First-principles data

With HSE06 + spin-orbit coupling, we obtain for electrons in the conduction band of silver(I) hexafluorophosphate (No. 225) a S at carrier concentration 1e+18 cm⁻³ and T = 900 K of -578 μV/K, a S at carrier concentration 1e+19 cm⁻³ and T = 900 K of -380 μV/K and a S at carrier concentration 1e+20 cm⁻³ and T = 900 K of -192 μV/K.
With r²SCAN + spin-orbit coupling, we obtain for electrons in the conduction band of CaHfGe2O7 (No. 5) a S at carrier concentration 1e+18 cm⁻³ and T = 900 K of -539 μV/K, a S at carrier concentration 1e+19 cm⁻³ and T = 900 K of -342 μV/K and a S at carrier concentration 1e+20 cm⁻³ and T = 900 K of -160 μV/K.
With HSE06 + spin-orbit coupling, we obtain for electrons in the conduction band of Tl3SbS4 (No. 2) a S at carrier concentration 1e+18 cm⁻³ and T = 900 K of -595 μV/K, a S at carrier concentration 1e+19 cm⁻³ and T = 900 K of -398 μV/K, a S at carrier concentration 1e+20 cm⁻³ and T = 900 K of -214 μV/K and a S at carrier concentration 1e+21 cm⁻³ and T = 900 K of -78 μV/K.
Calculations on electrons in the conduction band of strontium molybdate(VI) (No. 63) with HSE06 + spin-orbit coupling yield a S at carrier concentration 1e+18 cm⁻³ and T = 900 K of -696 μV/K, a S at carrier concentration 1e+19 cm⁻³ and T = 900 K of -498 μV/K, a S at carrier concentration 1e+20 cm⁻³ and T = 900 K of -302 μV/K and a S at carrier concentration 1e+21 cm⁻³ and T = 900 K of -129 μV/K.
With r²SCAN + spin-orbit coupling, we obtain for electrons in half-Heusler HfIrBi (F-43m) (remark: The undoped crystal's own electrons and holes change the coefficient by 10 μV/K or more up to 10¹⁹ per cm³ at 300 K, up to 10¹⁹ at 600 K and up to 10¹⁹ at 900 K, and the second set's often at heavier doping and lower temperature too. Those values hang on the gap, and on giving electrons and holes the same relaxation time. HSE06 gives these bands no gap) a S at carrier concentration 1e+18 cm⁻³ and T = 900 K of -20 μV/K, a S at carrier concentration 1e+19 cm⁻³ and T = 900 K of -42 μV/K and a S at carrier concentration 1e+20 cm⁻³ and T = 900 K of -93 μV/K.
With r²SCAN + spin-orbit coupling, we obtain for holes in Sc2In4O9 (No. 165) a S at carrier concentration 1e+18 cm⁻³ and T = 900 K of 837 μV/K, a S at carrier concentration 1e+19 cm⁻³ and T = 900 K of 638 μV/K, a S at carrier concentration 1e+20 cm⁻³ and T = 900 K of 441 μV/K and a S at carrier concentration 1e+21 cm⁻³ and T = 900 K of 247 μV/K.
Calculations on holes in Li3DySb2 (P-3m1) with r²SCAN + spin-orbit coupling (remark: The undoped crystal's own electrons and holes change the coefficient by 10 μV/K or more up to 10¹⁹ per cm³ at 300 K, up to 10²⁰ at 600 K and up to 10²⁰ at 900 K, and the second set's often at heavier doping and lower temperature too. Those values, of which some even have their sign reversed, hang on the overlap, and on giving electrons and holes the same relaxation time. r2SCAN can close a real gap. In the DFT code and without spin-orbit coupling, HSE06 gives these bands a gap of 0.12 eV) yield a S at carrier concentration 1e+18 cm⁻³ and T = 900 K of -30 μV/K, a S at carrier concentration 1e+19 cm⁻³ and T = 900 K of -21 μV/K and a S at carrier concentration 1e+20 cm⁻³ and T = 900 K of 57 μV/K.
Calculations on electrons in the conduction band of MgCu4Sn (No. 216) with HSE06 + spin-orbit coupling yield a S at carrier concentration 1e+18 cm⁻³ and T = 900 K of 17 μV/K, a S at carrier concentration 1e+19 cm⁻³ and T = 900 K of 17 μV/K, a S at carrier concentration 1e+20 cm⁻³ and T = 900 K of 16 μV/K and a S at carrier concentration 1e+21 cm⁻³ and T = 900 K of 10 μV/K.
With r²SCAN + spin-orbit coupling, we obtain for holes in aluminium nitride (No. 160) a S at carrier concentration 1e+18 cm⁻³ and T = 900 K of 832 μV/K, a S at carrier concentration 1e+19 cm⁻³ and T = 900 K of 634 μV/K, a S at carrier concentration 1e+20 cm⁻³ and T = 900 K of 437 μV/K and a S at carrier concentration 1e+21 cm⁻³ and T = 900 K of 248 μV/K.
With HSE06 + spin-orbit coupling, we obtain for electrons in the conduction band of delafossite copper scandium oxide (No. 166) a S at carrier concentration 1e+18 cm⁻³ and T = 900 K of -732 μV/K, a S at carrier concentration 1e+19 cm⁻³ and T = 900 K of -534 μV/K, a S at carrier concentration 1e+20 cm⁻³ and T = 900 K of -338 μV/K and a S at carrier concentration 1e+21 cm⁻³ and T = 900 K of -161 μV/K.
With r²SCAN + spin-orbit coupling, we obtain for electrons in Ca3P2 (C2/m) a S at carrier concentration 1e+18 cm⁻³ and T = 900 K of -777 μV/K, a S at carrier concentration 1e+19 cm⁻³ and T = 900 K of -579 μV/K, a S at carrier concentration 1e+20 cm⁻³ and T = 900 K of -381 μV/K and a S at carrier concentration 1e+21 cm⁻³ and T = 900 K of -184 μV/K.
Calculations on holes in TbAgSe2 (No. 109) with HSE06 hybrid DFT yield a S at carrier concentration 1e+18 cm⁻³ and T = 900 K of 666 μV/K, a S at carrier concentration 1e+19 cm⁻³ and T = 900 K of 468 μV/K, a S at carrier concentration 1e+20 cm⁻³ and T = 900 K of 271 μV/K and a S at carrier concentration 1e+21 cm⁻³ and T = 900 K of 86 μV/K.
Calculations on holes in lead(II) zirconate (No. 8) with HSE06 + spin-orbit coupling yield a S at carrier concentration 1e+18 cm⁻³ and T = 900 K of 689 μV/K, a S at carrier concentration 1e+19 cm⁻³ and T = 900 K of 492 μV/K, a S at carrier concentration 1e+20 cm⁻³ and T = 900 K of 301 μV/K and a S at carrier concentration 1e+21 cm⁻³ and T = 900 K of 140 μV/K.
Calculations on holes in HgCdS2 (Pmn21) with r²SCAN + spin-orbit coupling (remark: The undoped crystal's own electrons and holes change the coefficient by 10 μV/K or more up to 10¹⁸ per cm³ at 600 K and up to 10¹⁹ at 900 K, and the second set's often at heavier doping and lower temperature too. Those values, of which some even have their sign reversed, hang on the gap, and on giving electrons and holes the same relaxation time. r2SCAN usually makes a gap too narrow. HSE06 gives these bands a gap of 1.25 eV) yield a S at carrier concentration 1e+18 cm⁻³ and T = 900 K of -20 μV/K, a S at carrier concentration 1e+19 cm⁻³ and T = 900 K of 487 μV/K, a S at carrier concentration 1e+20 cm⁻³ and T = 900 K of 319 μV/K and a S at carrier concentration 1e+21 cm⁻³ and T = 900 K of 146 μV/K.
Calculations on electrons in the conduction band of SbAsTeSe2 (No. 160) with r²SCAN + spin-orbit coupling (remark: The undoped crystal's own electrons and holes change the coefficient by 10 μV/K or more up to 10¹⁹ per cm³ at 600 K and up to 10¹⁹ at 900 K, and the second set's often at heavier doping and lower temperature too. Those values hang on the gap, and on giving electrons and holes the same relaxation time. r2SCAN usually makes a gap too narrow. HSE06 gives these bands a gap of 0.32 eV) yield a S at carrier concentration 1e+18 cm⁻³ and T = 900 K of -23 μV/K, a S at carrier concentration 1e+19 cm⁻³ and T = 900 K of -126 μV/K and a S at carrier concentration 1e+20 cm⁻³ and T = 900 K of -185 μV/K.
With HSE06 + spin-orbit coupling, we obtain for holes in CaV2O6 (C2/m) a S at carrier concentration 1e+18 cm⁻³ and T = 900 K of 848 μV/K, a S at carrier concentration 1e+19 cm⁻³ and T = 900 K of 649 μV/K, a S at carrier concentration 1e+20 cm⁻³ and T = 900 K of 451 μV/K and a S at carrier concentration 1e+21 cm⁻³ and T = 900 K of 252 μV/K.
With HSE06 + spin-orbit coupling, we obtain for electrons in the conduction band of Hf2ZrNi4Sb4 (No. 121) a S at carrier concentration 1e+18 cm⁻³ and T = 900 K of -257 μV/K, a S at carrier concentration 1e+19 cm⁻³ and T = 900 K of -482 μV/K, a S at carrier concentration 1e+20 cm⁻³ and T = 900 K of -304 μV/K and a S at carrier concentration 1e+21 cm⁻³ and T = 900 K of -133 μV/K.
Calculations on electrons in the conduction band of Cu2CdSiS4 (No. 121) with HSE06 + spin-orbit coupling yield a S at carrier concentration 1e+18 cm⁻³ and T = 900 K of -453 μV/K, a S at carrier concentration 1e+19 cm⁻³ and T = 900 K of -260 μV/K and a S at carrier concentration 1e+20 cm⁻³ and T = 900 K of -105 μV/K.
With r²SCAN + spin-orbit coupling, we obtain for electrons in Ba2NdNbO6 (Fm-3m) a S at carrier concentration 1e+18 cm⁻³ and T = 900 K of -766 μV/K, a S at carrier concentration 1e+19 cm⁻³ and T = 900 K of -567 μV/K, a S at carrier concentration 1e+20 cm⁻³ and T = 900 K of -369 μV/K and a S at carrier concentration 1e+21 cm⁻³ and T = 900 K of -172 μV/K.
With r²SCAN + spin-orbit coupling, we obtain for holes in La2H5 (No. 141) (remark: The undoped crystal's own electrons and holes change the coefficient by 10 μV/K or more up to 10²¹ per cm³ at 300 K, up to 10²¹ at 600 K and up to 10²¹ at 900 K, and the second set's often at heavier doping and lower temperature too. Those values, of which some even have their sign reversed, hang on the overlap, and on giving electrons and holes the same relaxation time. r2SCAN can close a real gap. HSE06 gives these bands no gap) a S at carrier concentration 1e+18 cm⁻³ and T = 900 K of -15 μV/K, a S at carrier concentration 1e+19 cm⁻³ and T = 900 K of -15 μV/K, a S at carrier concentration 1e+20 cm⁻³ and T = 900 K of -14 μV/K and a S at carrier concentration 1e+21 cm⁻³ and T = 900 K of -10 μV/K.
With HSE06 + spin-orbit coupling, we obtain for electrons in the conduction band of InGaS3 (No. 36) a S at carrier concentration 1e+18 cm⁻³ and T = 900 K of -482 μV/K, a S at carrier concentration 1e+19 cm⁻³ and T = 900 K of -290 μV/K, a S at carrier concentration 1e+20 cm⁻³ and T = 900 K of -147 μV/K and a S at carrier concentration 1e+21 cm⁻³ and T = 900 K of -109 μV/K.
Calculations on electrons in Ba2TeSe2 (I4/mmm) with r²SCAN + spin-orbit coupling yield a S at carrier concentration 1e+18 cm⁻³ and T = 900 K of -653 μV/K, a S at carrier concentration 1e+19 cm⁻³ and T = 900 K of -456 μV/K, a S at carrier concentration 1e+20 cm⁻³ and T = 900 K of -265 μV/K and a S at carrier concentration 1e+21 cm⁻³ and T = 900 K of -113 μV/K.
Calculations on electrons in the conduction band of MgBeSe2 (No. 122) with r²SCAN + spin-orbit coupling yield a S at carrier concentration 1e+18 cm⁻³ and T = 900 K of -528 μV/K, a S at carrier concentration 1e+19 cm⁻³ and T = 900 K of -332 μV/K and a S at carrier concentration 1e+20 cm⁻³ and T = 900 K of -164 μV/K.
With HSE06 + spin-orbit coupling, we obtain for electrons in the conduction band of SnGeSi2 (No. 122) a S at carrier concentration 1e+18 cm⁻³ and T = 900 K of -632 μV/K, a S at carrier concentration 1e+19 cm⁻³ and T = 900 K of -466 μV/K, a S at carrier concentration 1e+20 cm⁻³ and T = 900 K of -279 μV/K and a S at carrier concentration 1e+21 cm⁻³ and T = 900 K of -132 μV/K.
With r²SCAN + spin-orbit coupling, we obtain for electrons in the conduction band of GeF3 (No. 225) a S at carrier concentration 1e+18 cm⁻³ and T = 900 K of -674 μV/K, a S at carrier concentration 1e+19 cm⁻³ and T = 900 K of -476 μV/K, a S at carrier concentration 1e+20 cm⁻³ and T = 900 K of -282 μV/K and a S at carrier concentration 1e+21 cm⁻³ and T = 900 K of -112 μV/K.
Calculations on electrons in the conduction band of Bi3SbS6 (No. 11) with HSE06 + spin-orbit coupling yield a S at carrier concentration 1e+18 cm⁻³ and T = 900 K of -578 μV/K, a S at carrier concentration 1e+19 cm⁻³ and T = 900 K of -389 μV/K, a S at carrier concentration 1e+20 cm⁻³ and T = 900 K of -198 μV/K and a S at carrier concentration 1e+21 cm⁻³ and T = 900 K of -62 μV/K.
With r²SCAN + spin-orbit coupling, we obtain for holes in Cd2GeSiAs4 (No. 82) (remark: The undoped crystal's own electrons and holes change the coefficient by 10 μV/K or more up to 10¹⁸ per cm³ at 900 K, and the second set's often at heavier doping and lower temperature too. Those values hang on the gap, and on giving electrons and holes the same relaxation time. r2SCAN usually makes a gap too narrow. HSE06 gives these bands a gap of 1.01 eV) a S at carrier concentration 1e+18 cm⁻³ and T = 900 K of 346 μV/K, a S at carrier concentration 1e+19 cm⁻³ and T = 900 K of 431 μV/K, a S at carrier concentration 1e+20 cm⁻³ and T = 900 K of 256 μV/K and a S at carrier concentration 1e+21 cm⁻³ and T = 900 K of 118 μV/K.
With r²SCAN + spin-orbit coupling, we obtain for electrons in the conduction band of topaz-type Al2GeO4F2 a S at carrier concentration 1e+18 cm⁻³ and T = 900 K of -536 μV/K, a S at carrier concentration 1e+19 cm⁻³ and T = 900 K of -340 μV/K and a S at carrier concentration 1e+20 cm⁻³ and T = 900 K of -158 μV/K.
Calculations on electrons in LiBeN (P21/c) with HSE06 + spin-orbit coupling yield a S at carrier concentration 1e+18 cm⁻³ and T = 900 K of -570 μV/K, a S at carrier concentration 1e+19 cm⁻³ and T = 900 K of -372 μV/K and a S at carrier concentration 1e+20 cm⁻³ and T = 900 K of -186 μV/K.
Calculations on electrons in the conduction band of chalcopyrite magnesium germanium diarsenide with r²SCAN + spin-orbit coupling yield a S at carrier concentration 1e+18 cm⁻³ and T = 900 K of -589 μV/K, a S at carrier concentration 1e+19 cm⁻³ and T = 900 K of -405 μV/K, a S at carrier concentration 1e+20 cm⁻³ and T = 900 K of -266 μV/K and a S at carrier concentration 1e+21 cm⁻³ and T = 900 K of -140 μV/K.
Calculations on electrons in the conduction band of Be2(BO3)F (No. 167) with r²SCAN + spin-orbit coupling yield a S at carrier concentration 1e+18 cm⁻³ and T = 900 K of -575 μV/K, a S at carrier concentration 1e+19 cm⁻³ and T = 900 K of -377 μV/K and a S at carrier concentration 1e+20 cm⁻³ and T = 900 K of -189 μV/K.
Calculations on electrons in the conduction band of SiAsSe3 (No. 148) with HSE06 + spin-orbit coupling yield a S at carrier concentration 1e+18 cm⁻³ and T = 900 K of -716 μV/K, a S at carrier concentration 1e+19 cm⁻³ and T = 900 K of -518 μV/K, a S at carrier concentration 1e+20 cm⁻³ and T = 900 K of -321 μV/K and a S at carrier concentration 1e+21 cm⁻³ and T = 900 K of -138 μV/K.